Q: What does HSE06+BSE give for double perovskite Sr₂AlTaO₆?
A: The binding energy Eb of the lowest-energy direct exciton is 0.732 eV and the n_BSE(589 nm) is 2.116.

Q: What does HSE06+BSE give for zircon-type LuVO₄ (I4₁/amd) (-3% biaxial strain in the (001) plane) (remark: doubtful)?
A: The binding energy Eb of the lowest-energy direct exciton is 0.925 eV and the n_BSE(589 nm) is 2.208.

Measurements on unstrained C2HgN2 (tetragonal, I-42d) find a refractive index of 1.645 (at 589 nm, single value for anisotropic crystal).
Q: What does HSE06+BSE give for tetragonal C₂HgN₂ (I-42d) (+1.5% shear strain between [110] and [001])?
A: The binding energy Eb of the lowest-energy direct exciton is 1.585 eV, the energy of the lowest optically active exciton is 5.121 eV and the n_BSE(589 nm) is 1.739.

Q: What does HSE06+BSE give for rhombohedral LaH₂Br (R-3m) (at 6 GPa) (remark: doubtful)?
A: The binding energy Eb of the lowest-energy direct exciton is 0.462 eV, the energy of the lowest optically active exciton is 3.316 eV and the n_BSE(589 nm) is 2.437.